Calculated properties

Calculations on TaPd5Al4 in P4/mmm with r²SCAN yield an elastic constant (C11) of 228 GPa, an elastic constant (C12) of 153 GPa, an elastic constant (C13) of 166 GPa, an elastic constant (C33) of 215 GPa, an elastic constant (C44) of 103 GPa and an elastic constant (C66) of 81.4 GPa.
With r2SCAN+rVV10, we obtain for the AgMg(110)–polar orthorhombic hafnia-structured ZrO2(210) interface a spacing of 1.65 Å.
With r²SCAN, we obtain for the (211) surface of YMg4Ga2 in P42/mnm (remark: on (211), next to Ga, Mg and Y, at a higher saddle than the lowest, with the bond at 1.92 Å) a transition-state energy for splitting N2 in r2SCAN of 0.073 eV.
Calculations on orthorhombic NbAuZnAl in Pmmm, orthorhombic with r²SCAN yield a volume of 16.0 Å³ per atom.
Calculations on rhombohedral Ca2Pt3Rh in R-3m, rhombohedral with mBEEF yield a volume of 18.1 Å³ per atom.
With r²SCAN, we obtain for monoclinic La3Pd4Zn2 in C2/m, monoclinic a states at the Fermi level of 0.58 per eV per atom.
Calculations on trigonal CsAgTcBr6 in P312, trigonal with r2SCAN+rVV10 yield an energy above hull of 90 meV/atom, a cohesive energy of 3.02 eV/atom and a density of 4.06 g/cm³.
Calculations on cubic Na2PtH6 in Fm-3m, cubic with r²SCAN yield an energy above hull of 0.0 meV/atom, a cohesive energy of 2.86 eV/atom, a density of 4.28 g/cm³ and a formation energy with spin-orbit coupling of -0.439 eV/atom.